Calculated properties

Q: What does r2SCAN+rVV10 give for rhombohedral rubidium bismuth uranium selenide (Rb3BiU3Se8) [R-3m]?
A: The magnitude of CQ(Bi) is 146 MHz and the Bi NQR frequency ν_NQR (highest line) is 24.3 MHz.

Task: estimate the DFT-r2SCAN result for monoclinic Ba-Cu-Ga compound Ba2CuGa [P21/m].
Answer: magnitude of CQ(Ga) 22.1 MHz and Ga NQR frequency ν_NQR (highest line) 11.3 MHz

Q: What does r2SCAN+rVV10 give for triclinic C28H28Br2N4O10Zn [P-1]?
A: The magnitude of CQ(Br) is 551 MHz and the Br NQR frequency ν_NQR (highest line) is 276 MHz.

Task: estimate the DFT-r2SCAN result for tetragonal magnesium scandium sulfide (MgSc4S5) [I4/m].
Answer: magnitude of CQ(Sc) 0.893 MHz and Sc NQR frequency ν_NQR (highest line) 0.183 MHz

Task: estimate the DFT-r2SCAN result for cubic titanium monoantimonide [P213].
Answer: magnitude of CQ(Sb) 107 MHz and Sb NQR frequency ν_NQR (highest line) 32.0 MHz

Q: What does DFT-r2SCAN give for orthorhombic calcium copper plutonium selenide (CaCuPuSe3) [Cmcm]?
A: The magnitude of CQ(Cu) is 5.57 MHz and the Cu NQR frequency ν_NQR (highest line) is 3.08 MHz.

Task: estimate the DFT-r2SCAN result for orthorhombic Ti3NiIr2GaAl2 [Amm2].
Answer: magnitude of CQ(Ga) 22.3 MHz, Ga NQR frequency ν_NQR (highest line) 11.2 MHz, electric field gradient (EFG) Vzz at aluminum nuclei 1.49 ×10²¹ V/m², quadrupole asymmetry parameter for aluminum 0.20, magnitude of CQ(Al) 5.28 MHz and Al NQR frequency ν_NQR (highest line) 1.57 MHz

Task: estimate the DFT-r2SCAN result for Ni3Bi2S2 [R-3m].
Answer: magnitude of CQ(S) 0.342 MHz and S NQR frequency ν_NQR (highest line) 0.171 MHz

Task: estimate the DFT-r2SCAN result for tetragonal La-Zr-Ir compound LaZrIr [P4/nmm].
Answer: magnitude of CQ(Zr) 26.0 MHz and Zr NQR frequency ν_NQR (highest line) 7.79 MHz

Task: estimate the DFT-r2SCAN result for tetragonal La-Pd-Al compound La5Pd2Al [I4/mcm].
Answer: magnitude of CQ(Al) 0.969 MHz and Al NQR frequency ν_NQR (highest line) 0.291 MHz

Task: estimate the r2SCAN+rVV10 result for hexagonal Sr(SeH)I [P63mc].
Answer: magnitude of CQ(I) 40.7 MHz and I NQR frequency ν_NQR (highest line) 12.2 MHz

Task: estimate the DFT-r2SCAN result for cubic strontium nickel silicide (SrNiSi) [P213].
Answer: magnitude of CQ(Ni) 3.78 MHz, Ni NQR frequency ν_NQR (highest line) 1.89 MHz, electric field gradient (EFG) Vzz at silicon nuclei 4.38 ×10²¹ V/m² and quadrupole asymmetry parameter for silicon 0.00

Task: estimate the DFT-r2SCAN result for tetragonal Ru-Ti-In compound Ru2TiIn [P4/mmm].
Answer: magnitude of CQ(Ti) 11.0 MHz, Ti NQR frequency ν_NQR (highest line) 2.35 MHz, electric field gradient (EFG) Vzz at indium nuclei -0.92 ×10²¹ V/m², quadrupole asymmetry parameter for indium 0.00, magnitude of CQ(In) 17.1 MHz and In NQR frequency ν_NQR (highest line) 2.85 MHz

Task: estimate the r2SCAN+rVV10 result for orthorhombic La2SbN [Pnma].
Answer: magnitude of CQ(N) 0.926 MHz and N NQR frequency ν_NQR (highest line) 0.886 MHz

Q: What does r2SCAN+rVV10 give for rhombohedral RbNaB2Cl8 [R-3m]?
A: The magnitude of CQ(Na) is 1.12 MHz, the Na NQR frequency ν_NQR (highest line) is 0.560 MHz, the electric field gradient (EFG) Vzz at boron nuclei is -0.189 ×10²¹ V/m², the quadrupole asymmetry parameter for boron is 0.00, the magnitude of CQ(B) is 0.186 MHz and the B NQR frequency ν_NQR (highest line) is 0.093 MHz.

Q: What does r2SCAN+rVV10 give for orthorhombic barium strontium germanide (Ba2SrGe) [Cmcm]?
A: The magnitude of CQ(Sr) is 67.9 MHz, the Sr NQR frequency ν_NQR (highest line) is 11.3 MHz, the electric field gradient (EFG) Vzz at germanium nuclei is -5.74 ×10²¹ V/m², the quadrupole asymmetry parameter for germanium is 0.75, the magnitude of CQ(Ge) is 27.2 MHz and the Ge NQR frequency ν_NQR (highest line) is 4.32 MHz.

Task: estimate the DFT-r2SCAN result for KMg3(CO3)4 [R32].
Answer: magnitude of CQ(Mg) 4.58 MHz and Mg NQR frequency ν_NQR (highest line) 1.37 MHz

Task: estimate the DFT-r2SCAN result for Rb2BaOsO6 [R-3].
Answer: magnitude of CQ(Ba) 2.33 MHz, Ba NQR frequency ν_NQR (highest line) 1.17 MHz, electric field gradient (EFG) Vzz at oxygen nuclei 1.96 ×10²¹ V/m², quadrupole asymmetry parameter for oxygen 0.01, magnitude of CQ(O) 1.21 MHz and O NQR frequency ν_NQR (highest line) 0.364 MHz

Q: What does DFT-r2SCAN give for tetragonal strontium zinc silicide (SrZn2Si2) [I4/mmm]?
A: The magnitude of CQ(Zn) is 7.77 MHz, the Zn NQR frequency ν_NQR (highest line) is 2.33 MHz, the electric field gradient (EFG) Vzz at silicon nuclei is 1.93 ×10²¹ V/m² and the quadrupole asymmetry parameter for silicon is 0.00.

Task: estimate the r2SCAN+U+rVV10 result for trigonal ordered MnI0.5Br1.5 [P-3m1].
Answer: magnitude of CQ(Br) 32.9 MHz and Br NQR frequency ν_NQR (highest line) 17.1 MHz

Q: What does r2SCAN+rVV10 give for Rb2BaInAs2 [Pmc21]?
A: The magnitude of CQ(In) is 90.4 MHz and the In NQR frequency ν_NQR (highest line) is 14.1 MHz.

Q: What does DFT-r2SCAN give for tetragonal Ti-Ga-Al compound Ti2GaAl2 [P4/m]?
A: The magnitude of CQ(Al) is 7.88 MHz and the Al NQR frequency ν_NQR (highest line) is 2.21 MHz.

Task: estimate the r2SCAN+rVV10 result for C4H4BrKN2O3 [P21/c].
Answer: magnitude of CQ(Br) 26.8 MHz and Br NQR frequency ν_NQR (highest line) 15.2 MHz

Task: estimate the DFT-r2SCAN result for tetragonal strontium aluminum molybdenum oxide (Sr4Al6MoO16) [I-4m2].
Answer: magnitude of CQ(Mo) 1.35 MHz and Mo NQR frequency ν_NQR (highest line) 0.404 MHz